Simulation summary

| crystal | space group | method | static dielectric constant |
|---|---|---|---|
| rhombohedral YBi₂NiO₆ | R3 | r2SCAN+U and HSE06 | 37.5 |